Calculated properties

| Crystal | Space group | Functional | Remark | Result |
|---|---|---|---|---|
| ZnCdMg<sub>4</sub>O<sub>6</sub> | P-3m1 | DFT-PBEsol | - | refractive index at 193 nm 2.031; extinction coefficient at 193 nm 0.541; long-wavelength refractive index (mean over directions) 1.989; birefringence (extraordinary less ordinary index) 0.002 |
| Pt2Si3 | P63/mmc | DFT-PBEsol | doubtful: two programs disagree under PBEsol | refractive index at 193 nm 2.117 |